First-principles data

With BEEF-vdW, we obtain for Zr2NbCo2 (space group Immm) a unit cell volume of 171.4 Å³ and a number of formula units Z of 2.
Calculations on MgAl2Se4 (space group R-3m) with LDA yield a unit cell volume (hexagonal axes) of 486.6 Å³ and a number of atoms in the cell of 21.
With r²SCAN, we obtain for Y3NbAl8 (space group R3m) a unit cell volume (hexagonal axes) of 682.6 Å³, a number of formula units Z of 3 and a volume per atom of 18.96 Å³.
Calculations on IrCu (space group C2/m) with PBEsol yield a unit cell volume (Z = 10) of 270.1 Å³.
Calculations on Sc4SiGeTe2 (space group P2/m) with MACE-MPA-0 (machine-learned potential) yield a unit cell volume of 186.0 Å³ and a number of formula units Z of 1.
With PBEsol, we obtain for Cu2MgSnS2Se2 (space group C2) a unit cell volume (Z = 2) of 350.0 Å³.
With PBE, we obtain for TaNb3C3 (space group R3m) a unit cell volume (hexagonal axes, 21 atoms) of 262.5 Å³.
With EAM (force field), we obtain for Co2PtNi (space group C2/m) a unit cell volume (Z = 2) of 93.83 Å³ and a volume per atom of 11.73 Å³.
Calculations on V2MoSe2S4 (space group P3m1) with r2SCAN+rVV10 yield a unit cell volume of 173.2 Å³ and a number of atoms in the cell of 9.
With r2SCAN+U+rVV10, we obtain for Ni2PdO3 (space group P-3m1) a unit cell volume of 58.86 Å³ and a number of atoms in the cell of 6.
Calculations on BaBi2N2 (space group I4/mmm) with PBEsol yield a unit cell volume (Z = 2) of 216.9 Å³.
With r2SCAN+D3(BJ), we obtain for W2S3Te (space group Pmn21) a unit cell volume of 238.6 Å³ and a number of atoms in the cell of 12.
With PBEsol, we obtain for SrMgAg5 (space group I-4m2) a unit cell volume (Z = 2) of 279.7 Å³.
With r²SCAN, we obtain for V12WGe3 (space group Pmmm) a unit cell volume (16 atoms) of 215.5 Å³ and a volume per atom of 13.47 Å³.
Calculations on CoPt (space group Cmcm) with r²SCAN yield a unit cell volume (Z = 4) of 106.6 Å³.
With MS1, we obtain for MgGa2O4 (magnesium gallate) (space group R3m) a unit cell volume (hexagonal axes) of 435.4 Å³ and a number of formula units Z of 6.